| Formula | Symmetry | Functional | Total magnetic moment allowing for noncollinear order [μB per formula unit] |
|---|---|---|---|
| CsTl2Fe3O6 | P2_1, No. 4 | r²SCAN+rVV10, by a search for non-collinear orders | 0.00 |
| Na2FeSc3O7 | P6_3/mmc, No. 194 | r²SCAN+U, by a search for non-collinear orders | 0.00 |
| CuFeIn2O5 | P-6m2, No. 187 | r²SCAN+U+rVV10, by a search for non-collinear orders | 0.00 |